DFT results

r2SCAN meta-GGA gives ScZr4Pt5Sn5 (space group R3m) a bulk elastic modulus of 140 GPa.
r2SCAN meta-GGA predicts that Y2Pt3AuGe4 (space group P-4m2) has a bulk elastic modulus of 137 GPa.
r2SCAN meta-GGA predicts that CaWO4 (space group I41/a) has a bulk elastic modulus of 84 GPa. As measured, CaWO4 (I41/a) has a bulk modulus of 76.5 GPa (scheelite, single crystal, 298 K, adiabatic).
r²SCAN+U gives MnScF7 (space group P21) a bulk elastic modulus of 50 GPa.